Computed values

Task: estimate the SevenNet-l3i5 (machine-learned potential) result for orthorhombic Al1 Nb1 O6 Pb2 [Pmm2, no. 25].
Answer: unit cell volume 128.1 Å³ and number of formula units Z 1

Q: What does r²SCAN give for MgZnSi2As4 [Ama2]?
A: The unit cell volume (32 atoms) is 728.0 Å³.

Q: What does PET-MAD-S 1.6 (machine-learned potential) give for BaSr3Au4Sn2 [C2]?
A: The unit cell volume is 563.5 Å³, the number of formula units Z is 2 and the volume per atom is 28.18 Å³.

Q: What does BEEF-vdW give for monoclinic Ag1 Bi1 In2 Ni1 Sb1 [C2, no. 5]?
A: The unit cell volume (12 atoms) is 280.6 Å³.

Task: estimate the SevenNet-0 (machine-learned potential) result for rhombohedral Au2 Bi2 In1 Sn1 [R3m, no. 160].
Answer: unit cell volume (hexagonal axes, Z = 3) 503.5 Å³

Q: What does MACE-MPA-0 (machine-learned potential) give for monoclinic Ca1 Pb2 S3 Sn1 Te1 [Pm, no. 6]?
A: The unit cell volume is 228.3 Å³ and the number of atoms in the cell is 8.

Task: estimate the vdW-DF3-opt2 result for CO2 [Pbcn].
Answer: unit cell volume (12 atoms) 169.1 Å³

Q: What does r2SCAN+rVV10 give for Zn2NCl [Pna21]?
A: The unit cell volume (16 atoms) is 262.2 Å³.

Q: What does vdW-DF3-opt2 give for orthorhombic C2H3P [Cmc21, no. 36]?
A: The unit cell volume (Z = 4) is 303.9 Å³.

Q: What does r2SCAN+rVV10 give for monoclinic Al1 F31 Mg7 O1 Zn8 [Cm, no. 8]?
A: The unit cell volume is 1059 Å³ and the number of formula units Z is 2.

Task: estimate the r2SCAN+rVV10 result for cubic Ba2 O6 Pb1 Ti1 [Fm-3m, no. 225].
Answer: unit cell volume (40 atoms) 559.6 Å³

Task: estimate the PBEsol result for eta-AuSn4 [Ccce, no. 68].
Answer: unit cell volume (Z = 4) 498.0 Å³

Q: What does PET-OMAD-S (machine-learned potential) give for wurtzite beryllium oxide?
A: The unit cell volume (Z = 2) is 27.51 Å³ and the volume per atom is 6.877 Å³.

Q: What does r2SCAN+D4 give for hcp argon [P63/mmc, no. 194]?
A: The unit cell volume is 71.64 Å³, the number of atoms in the cell is 2 and the volume per atom is 35.82 Å³.

Q: What does PBEsol give for monoclinic ordered Ga0.5Al1.5S3 [Cm, no. 8]?
A: The unit cell volume is 371.6 Å³ and the number of atoms in the cell is 20.

Q: What does r²SCAN give for α-nickel(II) sulfide?
A: The unit cell volume (Z = 2) is 52.65 Å³ and the volume per atom is 13.16 Å³.